Q: What does r2SCAN give for intermetallic Sr$_3$Ag$_2$Au$_9$ (space group Immm)?
A: The reflectance (450 nm) is 45 %, the reflectance (550 nm) is 55 %, the reflectance (633 nm) is 67 % and the reflectance (650 nm) is 68 %.

Q: What does r2SCAN give for Sc$_8$GeSe$_4$S$_3$ (space group R$\bar{3}$m)?
A: The reflectance (450 nm) is 27 %, the reflectance (550 nm) is 31 %, the reflectance (633 nm) is 31 % and the reflectance (650 nm) is 32 %.

Q: What does r2SCAN give for TiNi4Al3 (space group P4/mmm)?
A: The reflectance (450 nm) is 52 %, the reflectance (550 nm) is 48 %, the reflectance (633 nm) is 46 % and the reflectance (650 nm) is 45 %.

Q: What does r²SCAN+rVV10 give for the platinum bismuth selenide PtBi$_2$Se (space group R$\bar{3}$m)?
A: The reflectance (450 nm) is 67 %, the reflectance (550 nm) is 74 %, the reflectance (633 nm) is 69 % and the reflectance (650 nm) is 68 %.

Task: estimate the r2SCAN result for intermetallic Ba$_3$Ni$_4$In$_4$ (space group I$\bar{4}$3m).
Answer: reflectance (450 nm) 47 %, reflectance (550 nm) 53 %, reflectance (633 nm) 56 % and reflectance (650 nm) 56 %

Q: What does r2SCAN give for the niobium ruthenium arsenide NbRuAs (space group P$\bar{6}$2m)?
A: The reflectance (450 nm) is 54 %, the reflectance (550 nm) is 57 %, the reflectance (633 nm) is 58 % and the reflectance (650 nm) is 57 %.

Q: What does r2SCAN give for intermetallic Ba$_2$In$_4$Ga$_3$Al (space group P$\bar{4}$m2)?
A: The reflectance (450 nm) is 66 %, the reflectance (550 nm) is 60 %, the reflectance (633 nm) is 58 % and the reflectance (650 nm) is 58 %.

Q: What does r2SCAN give for Hf6NiSb2 (space group P-62m)?
A: The reflectance (450 nm) is 47 %, the reflectance (550 nm) is 49 %, the reflectance (633 nm) is 53 % and the reflectance (650 nm) is 55 %.